Rb2Hg3PbBi4 (P4mm)
functional: DFT (r2SCAN)
energy width of the hyperbolic regime: 0.02 eV
chroma C*: 3
CIE 1976 lightness (L*): 71
a* (redness/greenness): 2
CIE b*: -2
minimum plasma frequency over polarization directions: 1.25 eV

CsNbPo3 (P63/mmc)
functional: r2SCAN+rVV10
energy width of the hyperbolic regime: 0.00 eV
chroma C*: 12
CIE 1976 lightness (L*): 57
a* (redness/greenness): 4
CIE b*: -11
minimum plasma frequency over polarization directions: 1.38 eV

InSb3Te2 (P-3m1)
functional: r2SCAN+rVV10
energy width of the hyperbolic regime: 0.00 eV
chroma C*: 2
CIE 1976 lightness (L*): 93
a* (redness/greenness): -1
CIE b*: -1
minimum plasma frequency over polarization directions: 3.44 eV

Li2Hg (P6/mmm)
functional: DFT (r2SCAN)
energy width of the hyperbolic regime: 0.23 eV
chroma C*: 1
CIE 1976 lightness (L*): 94
a* (redness/greenness): 0.00
CIE b*: 1
minimum plasma frequency over polarization directions: 6.64 eV

ZrNbP (Pnma)
functional: DFT (r2SCAN)
energy width of the hyperbolic regime: 0.00 eV
chroma C*: 4
CIE 1976 lightness (L*): 79
a* (redness/greenness): -1
CIE b*: 4
minimum plasma frequency over polarization directions: 3.00 eV

ZrAl3-type Pd3In (I4/mmm)
functional: DFT (r2SCAN)
energy width of the hyperbolic regime: 0.00 eV
chroma C*: 7
CIE 1976 lightness (L*): 84
a* (redness/greenness): 0.00
CIE b*: 7
minimum plasma frequency over polarization directions: 3.14 eV

Ti2AuN MAX phase
functional: r2SCAN+rVV10
energy width of the hyperbolic regime: 0.00 eV
chroma C*: 3
CIE 1976 lightness (L*): 78
a* (redness/greenness): -3
CIE b*: 1
minimum plasma frequency over polarization directions: 2.22 eV

MgMoPt (F-43m)
functional: DFT (r2SCAN)
energy width of the hyperbolic regime: 0.00 eV
chroma C*: 12
CIE 1976 lightness (L*): 87
a* (redness/greenness): -7
CIE b*: 10
minimum plasma frequency over polarization directions: 3.56 eV

CaIn (Pm-3m)
functional: DFT (r2SCAN)
energy width of the hyperbolic regime: 0.00 eV
a* (redness/greenness): 10
CIE b*: 2
minimum plasma frequency over polarization directions: 6.38 eV
solar-weighted absorptance of a planar surface: 33 %
localized surface plasmon resonance quality factor −ε_1/ε_2 at 633 nm: 1.00

KTlC4 (P-3m1)
functional: r2SCAN+rVV10
energy width of the hyperbolic regime: 0.50 eV
chroma C*: 13
CIE 1976 lightness (L*): 69
a* (redness/greenness): -13
CIE b*: -1
minimum plasma frequency over polarization directions: 0.39 eV

Pd3C2O2 (P-31m)
functional: r2SCAN+rVV10
energy width of the hyperbolic regime: 0.73 eV
chroma C*: 8
CIE 1976 lightness (L*): 69
a* (redness/greenness): -2
CIE b*: 8
minimum plasma frequency over polarization directions: 0.10 eV

PdAs (Fm-3m)
functional: DFT (r2SCAN)
energy width of the hyperbolic regime: 0.00 eV
chroma C*: 17
CIE 1976 lightness (L*): 95
a* (redness/greenness): -4
CIE b*: 17
minimum plasma frequency over polarization directions: 9.02 eV